monoclinic FeSiB (space group C2/m, No. 12) by r²SCAN+DMFT at 600 K with a fixed double counting => magnetic ions' share of the states at the poorer edge of the gap by DMFT, taken as 0 if there is no gap or a wide band sets it 0.00 %, mean lasting moment of the Fe atoms by DMFT 0.45 μB
tetragonal Sr₂TiVN₄ (space group P4/nmm, No. 129), double counting: fixed, bands: r2scan, kelvin: 600 by r²SCAN+DMFT at 600 K with a fixed double counting => magnetic ions' share of the states at the poorer edge of the gap by DMFT, taken as 0 if there is no gap or a wide band sets it 0.00 %